First-principles data

formula  symmetry  method  result
Mg$_{3}$Ni$_{2}$Pd  P4/mmm, No. 123  r²SCAN  electrons per atom (filled shells, Ni 3d) 9.1; band centre from the Fermi level (filled shells, Ni 3d) -1.73 eV; electrons per atom (filled shells, Pd 4d) 9.6; band centre from the Fermi level (filled shells, Pd 4d) -3.36 eV
V$_{6}$Ru$_{5}$Pt  Cmmm, No. 65  r²SCAN  electrons per atom (filled shells, V 3d) 3.8; band centre from the Fermi level (filled shells, V 3d) -2.57 eV; electrons per atom (filled shells, Ru 4d) 7.3; band centre from the Fermi level (filled shells, Ru 4d) -3.49 eV; electrons per atom (filled shells, Pt 5d) 8.8; band centre from the Fermi level (filled shells, Pt 5d) -4.82 eV
SrAu2Al  Pnma  r²SCAN  electrons per atom (filled shells, Au 5d) 9.7; band centre from the Fermi level (filled shells, Au 5d) -5.02 eV; electrons per atom (filled shells, Al 3p) 2.8; band centre from the Fermi level (filled shells, Al 3p) -2.99 eV
NaAlF4  Cmcm  r²SCAN  electrons per atom (filled shells, Al 3p) 0.5; band centre from the valence band top (filled shells, Al 3p) -3.61 eV; electrons per atom (filled shells, F 2p) 5.7; band centre from the valence band top (filled shells, F 2p) -1.94 eV
BaPdPt$_{2}$Ga$_{4}$  R-3m, No. 166  r²SCAN  electrons per atom (filled shells, Ba 5p) 5.9; band centre from the Fermi level (filled shells, Ba 5p) -13.78 eV; electrons per atom (filled shells, Pd 4d) 9.3; band centre from the Fermi level (filled shells, Pd 4d) -3.77 eV; electrons per atom (filled shells, Pt 5d) 9.0; band centre from the Fermi level (filled shells, Pt 5d) -3.74 eV
NbV$_{2}$Ru  P4/mmm, No. 123  r²SCAN  electrons per atom (filled shells, Nb 4d) 4.5; band centre from the Fermi level (filled shells, Nb 4d) -2.20 eV; electrons per atom (filled shells, V 3d) 3.8; band centre from the Fermi level (filled shells, V 3d) -1.90 eV; electrons per atom (filled shells, Ru 4d) 7.3; band centre from the Fermi level (filled shells, Ru 4d) -3.06 eV
CoCrTeO$_{6}$  P-31c, No. 163  r²SCAN+U  electrons per atom (filled shells, Co 3d) 7.1; band centre from the Fermi level (filled shells, Co 3d) -2.78 eV; electrons per atom (filled shells, Cr 3d) 3.9; band centre from the Fermi level (filled shells, Cr 3d) -2.93 eV; electrons per atom (filled shells, Te 5s) 0.7; band centre from the Fermi level (filled shells, Te 5s) -10.12 eV
MgSO$_{3}$·6H$_{2}$O  R3, No. 146  r²SCAN+rVV10  electrons per atom (filled shells, H 1s) 0.4; band centre from the valence band top (filled shells, H 1s) -7.44 eV; electrons per atom (filled shells, S 3p) 2.1; band centre from the valence band top (filled shells, S 3p) -4.74 eV; electrons per atom (filled shells, O 2p) 5.0; band centre from the valence band top (filled shells, O 2p) -4.05 eV
TiCo4Zn3  I4/mmm  r²SCAN  electrons per atom (filled shells, Ti 3d) 3.1; band centre from the Fermi level (filled shells, Ti 3d) -1.96 eV; electrons per atom (filled shells, Co 3d) 8.0; band centre from the Fermi level (filled shells, Co 3d) -1.80 eV; electrons per atom (filled shells, Zn 3d) 9.9; band centre from the Fermi level (filled shells, Zn 3d) -7.09 eV
Au7ZnIn2Sb2  I4/mmm  r²SCAN  electrons per atom (filled shells, Au 5d) 9.7; band centre from the Fermi level (filled shells, Au 5d) -4.96 eV; electrons per atom (filled shells, Zn 3d) 10; band centre from the Fermi level (filled shells, Zn 3d) -7.84 eV; electrons per atom (filled shells, In 5s) 1.5; band centre from the Fermi level (filled shells, In 5s) -5.26 eV
Ti$_{6}$ZnSb$_{2}$  P-62m, No. 189  r²SCAN  electrons per atom (filled shells, Sb 5p) 3.8; band centre from the Fermi level (filled shells, Sb 5p) -3.72 eV
TmMn$_{6}$Sn$_{6}$  P6/mmm, No. 191  r²SCAN  electrons per atom (filled shells, Tm 5d) 2.3; band centre from the Fermi level (filled shells, Tm 5d) -2.65 eV; electrons per atom (filled shells, Mn 3d) 5.7; band centre from the Fermi level (filled shells, Mn 3d) -2.76 eV; electrons per atom (filled shells, Sn 5s) 1.5; band centre from the Fermi level (filled shells, Sn 5s) -7.71 eV
BaMg$_{2}$Ga$_{2}$N$_{4}$  Cm, No. 8  r²SCAN  electrons per atom (filled shells, Ba 5p) 5.9; band centre from the valence band top (filled shells, Ba 5p) -11.85 eV; electrons per atom (filled shells, Ga 4s) 0.8; band centre from the valence band top (filled shells, Ga 4s) -7.56 eV; electrons per atom (filled shells, Ga 4p) 1.1; band centre from the valence band top (filled shells, Ga 4p) -3.05 eV
HfZr2Ni9  P4/mmm  r²SCAN  electrons per atom (filled shells, Hf 5d) 3.2; band centre from the Fermi level (filled shells, Hf 5d) -4.11 eV; electrons per atom (filled shells, Zr 4d) 3.2; band centre from the Fermi level (filled shells, Zr 4d) -4.04 eV; electrons per atom (filled shells, Ni 3d) 8.8; band centre from the Fermi level (filled shells, Ni 3d) -2.93 eV
Au$_{2}$GeBi  R3m, No. 160  r²SCAN  electrons per atom (filled shells, Au 5d) 9.6; band centre from the Fermi level (filled shells, Au 5d) -4.72 eV; electrons per atom (filled shells, Ge 4s) 1.7; band centre from the Fermi level (filled shells, Ge 4s) -8.26 eV; electrons per atom (filled shells, Ge 4p) 2.8; band centre from the Fermi level (filled shells, Ge 4p) -3.80 eV
NiPt5  P-62m  r²SCAN  electrons per atom (filled shells, Ni 3d) 8.7; band centre from the Fermi level (filled shells, Ni 3d) -2.06 eV; electrons per atom (filled shells, Pt 5d) 9.0; band centre from the Fermi level (filled shells, Pt 5d) -3.42 eV
AgCoCr4Se8  F-43m  r²SCAN  electrons per atom (filled shells, Se 4p) 4.6; band centre from the Fermi level (filled shells, Se 4p) -2.83 eV
V$_{2}$MoPd$_{9}$  P4/mmm, No. 123  r²SCAN  electrons per atom (filled shells, V 3d) 3.6; band centre from the Fermi level (filled shells, V 3d) -1.98 eV; electrons per atom (filled shells, Mo 4d) 5.0; band centre from the Fermi level (filled shells, Mo 4d) -2.90 eV; electrons per atom (filled shells, Pd 4d) 9.3; band centre from the Fermi level (filled shells, Pd 4d) -3.25 eV
LiInUCl$_{6}$  P-31c, No. 163  r²SCAN+U  electrons per atom (filled shells, Cl 3p) 5.4; band centre from the valence band top (filled shells, Cl 3p) -2.88 eV
Ni$_{2}$VGa  Fm-3m, No. 225  r²SCAN  electrons per atom (filled shells, Ni 3d) 8.8; band centre from the Fermi level (filled shells, Ni 3d) -2.36 eV; electrons per atom (filled shells, V 3d) 3.9; band centre from the Fermi level (filled shells, V 3d) -2.42 eV; electrons per atom (filled shells, Ga 4s) 1.2; band centre from the Fermi level (filled shells, Ga 4s) -8.01 eV
AuI$_{3}$  P-1, No. 2  r²SCAN+rVV10  electrons per atom (filled shells, Au 5d) 9.4; band centre from the valence band top (filled shells, Au 5d) -4.27 eV; electrons per atom (filled shells, I 5p) 5.2; band centre from the valence band top (filled shells, I 5p) -2.03 eV
CsNaMnBr$_{4}$  P2$_{1}$/m, No. 11  r²SCAN+U+rVV10  electrons per atom (filled shells, Cs 5p) 6.0; band centre from the valence band top (filled shells, Cs 5p) -7.06 eV; electrons per atom (filled shells, Mn 3d) 5.2; band centre from the valence band top (filled shells, Mn 3d) -2.92 eV; electrons per atom (filled shells, Br 4p) 5.7; band centre from the valence band top (filled shells, Br 4p) -1.58 eV
Mg$_{5}$Pt$_{6}$Au  Immm, No. 71  r²SCAN  electrons per atom (filled shells, Pt 5d) 9.3; band centre from the Fermi level (filled shells, Pt 5d) -3.05 eV; electrons per atom (filled shells, Au 5d) 9.7; band centre from the Fermi level (filled shells, Au 5d) -4.70 eV
YRh$_{2}$Cu$_{3}$  P6/mmm, No. 191  r²SCAN  electrons per atom (filled shells, Y 4d) 1.9; band centre from the Fermi level (filled shells, Y 4d) -2.90 eV; electrons per atom (filled shells, Rh 4d) 8.5; band centre from the Fermi level (filled shells, Rh 4d) -2.30 eV; electrons per atom (filled shells, Cu 3d) 9.7; band centre from the Fermi level (filled shells, Cu 3d) -2.87 eV
Pd$_{2}$Zn$_{3}$In  P6/mmm, No. 191  r²SCAN  electrons per atom (filled shells, In 5p) 2.7; band centre from the Fermi level (filled shells, In 5p) -3.15 eV
Pd4AuAl  Cmmm  r²SCAN  electrons per atom (filled shells, Pd 4d) 9.4; band centre from the Fermi level (filled shells, Pd 4d) -2.59 eV; electrons per atom (filled shells, Au 5d) 9.6; band centre from the Fermi level (filled shells, Au 5d) -4.73 eV; electrons per atom (filled shells, Al 3p) 2.0; band centre from the Fermi level (filled shells, Al 3p) -4.25 eV
SrAc$_{2}$H$_{4}$S$_{2}$  I4/mmm, No. 139  r²SCAN  electrons per atom (filled shells, Ac 6d) 1.9; electrons per atom (filled shells, Ac 5f) 0.5; band centre from the valence band top (filled shells, Ac 5f) -2.13 eV; electrons per atom (filled shells, H 1s) 1.3; band centre from the valence band top (filled shells, H 1s) -2.20 eV; electrons per atom (filled shells, S 3p) 4.6
Sr$_{2}$Ca$_{3}$Pd$_{2}$  C2/m, No. 12  r²SCAN  electrons per atom (filled shells, Pd 4d) 9.7; band centre from the Fermi level (filled shells, Pd 4d) -2.88 eV
Ta4CoGe  P4/mcc  r²SCAN  electrons per atom (filled shells, Ta 5d) 4.0; band centre from the Fermi level (filled shells, Ta 5d) -2.29 eV; electrons per atom (filled shells, Co 3d) 7.8; band centre from the Fermi level (filled shells, Co 3d) -2.37 eV; electrons per atom (filled shells, Ge 4s) 1.2; band centre from the Fermi level (filled shells, Ge 4s) -9.88 eV
C7H8N2O2  Cc  r²SCAN+rVV10  electrons per atom (filled shells, C 2p) 2.7; band centre from the valence band top (filled shells, C 2p) -4.98 eV; electrons per atom (filled shells, H 1s) 0.6; band centre from the valence band top (filled shells, H 1s) -5.87 eV; electrons per atom (filled shells, O 2p) 4.4; band centre from the valence band top (filled shells, O 2p) -3.77 eV
Rb$_{4}$IrO$_{4}$  C2/m, No. 12  r²SCAN  electrons per atom (filled shells, Rb 4p) 5.9; band centre from the valence band top (filled shells, Rb 4p) -11.47 eV; electrons per atom (filled shells, Ir 5d) 6.7; band centre from the valence band top (filled shells, Ir 5d) -3.82 eV; electrons per atom (filled shells, O 2p) 5.1; band centre from the valence band top (filled shells, O 2p) -2.91 eV
Tl$_{4}$OTe  P2$_{1}$/m, No. 11  r²SCAN+rVV10  electrons per atom (filled shells, Tl 6s) 1.7; band centre from the Fermi level (filled shells, Tl 6s) -5.01 eV; electrons per atom (filled shells, Tl 6p) 1.1; band centre from the Fermi level (filled shells, Tl 6p) -3.42 eV; electrons per atom (filled shells, O 2p) 4.9; band centre from the Fermi level (filled shells, O 2p) -3.07 eV